Computed values

[r²SCAN] LaMgNi8B2 [#191]: unit cell volume (12 atoms) = 144.8 Å³
[vdW-DF-C09] double perovskite Ca2ZnWO6: unit cell volume = 232.2 Å³, number of formula units Z = 2
[r2SCAN+U] Cu2VO3 [P-62c]: unit cell volume = 537.6 Å³, number of formula units Z = 8
[rev-vdW-DF2] Mg3La [#194]: conventional cell volume = 223.6 Å³, number of atoms in the cell = 8
[GGA-PBEsol] SiZr2SnO8 [#38]: unit-cell volume (24 atoms) = 259.7 Å³
[HSE06] Li4Ga4S4Te3Se [#1]: unit cell volume (16 atoms) = 381.8 Å³
[PET-OMAD-S (machine-learned potential)] ZnGa3N4 [#215]: unit cell volume = 91.79 Å³, number of atoms in the cell = 8
[PET-OMat-S (machine-learned potential)] BiCuSeO [P4/nmm]: unit cell volume = 141.9 Å³, number of atoms in the cell = 8, volume per atom = 17.74 Å³
[r2SCAN+rVV10] Cs7O2Br3 [#139]: conventional cell volume (24 atoms) = 942.7 Å³
[r²SCAN] Sc3HfIr8Al4 [#221]: unit-cell volume (Z = 1) = 241.4 Å³
[BLYP] InNiSb [#216]: cell volume V = 264.1 Å³, number of atoms in the cell = 12, volume per atom = 22.01 Å³
[PET-OMAD-S (machine-learned potential)] YScCTe [P-6m2]: unit cell volume (Z = 2) = 156.7 Å³, volume per atom = 19.59 Å³
[SevenNet-0 (machine-learned potential)] K2SBr3F3 [#42] (remark: doubtful: it relaxed to a cell whose proportions differ from the given one's by over 8%): cell volume (Z = 4) = 973.9 Å³
[r2SCAN+rVV10] SrAs2O4 [C2/m]: unit cell volume = 476.3 Å³, number of atoms in the cell = 28
[rigid-ion Morse (force field)] K2NiF4-type Ba2SnO4: cell volume V (14 atoms) = 229.1 Å³, volume per atom = 16.36 Å³
[GGA-PBEsol] In4As3Bi [#215]: unit cell volume (8 atoms) = 244.0 Å³